1. rhombohedral Sr₂SeS (R3̄m): hybrid DFT (HSE06) total magnetic moment 0.00 μB per formula unit
2. CoS2 (Pa-3): r²SCAN+rVV10 net magnetic moment 1.00 μB per formula unit
3. trigonal Li₅Cu₂Si₂ (P3̄m1): DFT (r2SCAN) total spin moment 0.00 μB/formula unit
4. tetragonal HfO₂ (hafnium oxide) (P4₂/nmc): DFT (r2SCAN) magnetic moment 0.00 μB/formula unit